Within r2SCAN with HSE06 band edges, O on F's site in CsAu2F7 [C2/c] (site 4e at 0 0.68 0.25) (remark: further charges may be stable) is found to have a (0/1-) defect level above the top of the valence band of 2.92 eV and a (0/1-) defect level below the bottom of the conduction band of 1.09 eV.